First-principles data

MgScYAl (F-43m) by DFT-PBEsol -> lowest ω_opt(Γ) (< 0 if imaginary) 184.6 cm-1, orientation-averaged linear thermal expansion coefficient αL(300 K) 12.53 10⁻⁶/K, Grüneisen γ(300 K) 1.324, heat capacity at constant pressure (300 K) 96.04 J/(mol K), standard entropy at 298.15 K 125.76 J/(mol K)
Ti-Sn compound Ti3Sn (#223) by DFT (r2SCAN) -> lowest ω_opt(Γ) (< 0 if imaginary) 95.09 cm-1, orientation-averaged linear thermal expansion coefficient αL(300 K) 9.312 10⁻⁶/K, Grüneisen γ(300 K) 1.500, heat capacity at constant pressure (300 K) 99.12 J/(mol K), standard entropy at 298.15 K 129.92 J/(mol K)
W-Ni compound WNi2 (#191) by DFT (r2SCAN) -> lowest ω_opt(Γ) (< 0 if imaginary) 91.13 cm-1, orientation-averaged linear thermal expansion coefficient αL(300 K) 7.911 10⁻⁶/K, in-plane (⊥ c) coefficient of linear thermal expansion at 300 K 8.317 10⁻⁶/K, CTE ∥ c at 300 K 7.101 10⁻⁶/K, Grüneisen γ(300 K) 2.024, heat capacity at constant pressure (300 K) 71.55 J/(mol K)
Cd3HgTe4 (P-4m2) by DFT-PBEsol -> lowest ω_opt(Γ) (< 0 if imaginary) 23.93 cm-1, orientation-averaged linear thermal expansion coefficient αL(300 K) 5.591 10⁻⁶/K, Grüneisen γ(300 K) 0.592, heat capacity at constant pressure (300 K) 195.68 J/(mol K), standard entropy at 298.15 K 390.88 J/(mol K)
Sr-Sn compound Sr2Sn (#225) by DFT (r2SCAN) -> lowest ω_opt(Γ) (< 0 if imaginary) 110.5 cm-1, orientation-averaged linear thermal expansion coefficient αL(300 K) 14.26 10⁻⁶/K, Grüneisen γ(300 K) 1.214, heat capacity at constant pressure (300 K) 74.67 J/(mol K), standard entropy at 298.15 K 139.86 J/(mol K)
hafnium zirconium aluminum carbide Hf2ZrAlC4 (#47) by DFT (r2SCAN) -> lowest ω_opt(Γ) (< 0 if imaginary) 126.0 cm-1, orientation-averaged linear thermal expansion coefficient αL(300 K) 7.572 10⁻⁶/K, Grüneisen γ(300 K) 1.913, heat capacity at constant pressure (300 K) 157.76 J/(mol K), standard entropy at 298.15 K 156.56 J/(mol K)
Ti-Ga compound Ti3Ga (#223) by DFT-PBEsol -> lowest ω_opt(Γ) (< 0 if imaginary) 141.5 cm-1, orientation-averaged linear thermal expansion coefficient αL(300 K) 9.857 10⁻⁶/K, Grüneisen γ(300 K) 1.467, heat capacity at constant pressure (300 K) 97.56 J/(mol K), standard entropy at 298.15 K 120.28 J/(mol K)
Al4PAs3 (#121) by DFT-PBEsol -> lowest ω_opt(Γ) (< 0 if imaginary) 98.89 cm-1, average electronic part of the relative permittivity 9.222, orientation-averaged linear thermal expansion coefficient αL(300 K) 3.277 10⁻⁶/K, Grüneisen γ(300 K) 0.460, heat capacity at constant pressure (300 K) 174.08 J/(mol K), standard entropy at 298.15 K 210.00 J/(mol K)